Simulation summary

Within DFT (r2SCAN), cesium beryllium selenide (Cs2Be3Se4) (Ibam, no. 72) is found to have an average electron effective mass of 0.48 m_0.

Within DFT (r2SCAN), carbon in an interstitial position in hafnium indium nitride (Hf2InN) (P63/mmc, no. 194) is found to have a volume change on inserting one C atom of 14.7 Å^3 and a total magnetic moment of the cell with one extra C atom relative to the pristine cell of 0.00 μB.

Within DFT (r2SCAN), the Y-Ir-Ga compound Y8IrGa2 (C2/m, no. 12) is found to have a C46 of 6.4 GPa.

Within r2SCAN+rVV10, TeSe2 (R-3m, no. 166) is found to have an energy above hull (E_hull) of 19 meV/atom, an E_coh of 2.63 eV/atom, a volumetric mass density of 5.64 g/cm^3 and a formation energy per atom including spin-orbit coupling of 0.016 eV/atom.

barium calcium magnesium antimonide (BaCaMgSb2) (Cmc21, no. 36) was studied in r2SCAN+rVV10 and r2SCAN, where its average LO phonon energy equals 19 meV.

Within DFT (r2SCAN), Rb3Tb2DyO6 (C2/m) is found to have a n(Rb 4p) per atom summed over filled states of 5.9, a Rb 4p-band center vs. VBM (occupied states) of -9.98 eV, a n(Tb 5d) per atom summed over filled states of 1.3, a Tb 5d-band center vs. VBM (occupied states) of -1.59 eV, a n(Dy 5d) per atom summed over filled states of 1.3 and a Dy 5d-band center vs. VBM (occupied states) of -1.58 eV.

Within DFT (r2SCAN), lead chromium protactinium oxide (PbCrPaO6) (P312, no. 149) is found to have a n(Pb 6s) per atom summed over filled states of 1.0, a Pb 6s-band center vs. VBM (occupied states) of -7.99 eV, a n(Pb 6p) per atom summed over filled states of 0.9, a Pb 6p-band center vs. VBM (occupied states) of -4.76 eV, a n(Cr 3d) per atom summed over filled states of 4.1 and a Cr 3d-band center vs. VBM (occupied states) of -2.03 eV.

The (100) facet of tin mercury selenide (SnHg3Se4) (I-42m, no. 121) (t_film = 15.7 Å) was studied in WC, where its E_surf equals 0.5 J/m^2.